First-principles data

Calculations on hexagonal SnAgZr₄C₂ [P6̄m2] with BEEF-vdW yield a cell volume V (8 atoms) of 143.9 Å³ and a volume per atom of 17.98 Å³.

With PBEsol, we obtain for cubic AlRuBa₂O₆ [Fm3̄m] (remark: not the ground state) a unit cell volume (Z = 4) of 483.6 Å³.

Calculations on tetragonal TlK₂PO₄ [I4̄2m] with PBEsol yield a unit cell volume of 281.2 Å³, a number of formula units Z of 2 and a volume per atom of 17.57 Å³.

Calculations on Co2WCl7 [P2/c] with r2SCAN+U+rVV10 yield a cell volume V (Z = 2) of 523.6 Å³.

Calculations on hexagonal PtLi₂F [P6₃/mmc] with r2SCAN+rVV10 yield a volume of the conventional unit cell of 85.52 Å³ and a number of formula units Z of 2.

With r2SCAN+D3(BJ), we obtain for trigonal Mo₃TaSe₇Te [P3m1] a volume of the unit cell (12 atoms) of 256.0 Å³.

Calculations on tetragonal Ba₃OTe₂ [P4/nmm] with r2SCAN+rVV10 yield a unit cell volume of 463.0 Å³, a number of atoms in the cell of 12 and a volume per atom of 38.58 Å³.

With PBE, we obtain for scheelite-type sodium lanthanum double tungstate [I4̄] a volume of the conventional unit cell of 344.8 Å³ and a number of formula units Z of 2.

Calculations on monoclinic IrCoBi₂Se₂ [P2₁] with r2SCAN+rVV10 yield a unit cell volume of 240.4 Å³ and a number of atoms in the cell of 12.

With r2SCAN+U, we obtain for trigonal MoFeLaO₆ [P3] a unit cell volume of 120.4 Å³ and a number of atoms in the cell of 9.

Calculations on monoclinic CuHgCdMgO₄ [Cm] with PET-OMat-S (machine-learned potential) yield a volume of the unit cell of 225.8 Å³ and a number of atoms in the cell of 16.

Calculations on AgCu4Sn [F-43m] with r²SCAN yield a unit cell volume (24 atoms) of 340.6 Å³.

Calculations on rhombohedral sodium bismuth disulfide (NaBiS₂) [R3̄m] with PBE yield a unit-cell volume (hexagonal axes) of 293.0 Å³ and a number of formula units Z of 3.

Calculations on trigonal ZnHgSe₂ [P3m1] with PBE yield a cell volume of 540.1 Å³ and a number of formula units Z of 5.

With r²SCAN, we obtain for monoclinic Ti₅Si₂O [C2/m] a volume of the conventional unit cell (Z = 2) of 224.3 Å³.

With r²SCAN, we obtain for tetragonal MgCs₂H₄ [I4/mmm] a unit cell volume of 273.4 Å³, a number of atoms in the cell of 14 and a volume per atom of 19.53 Å³.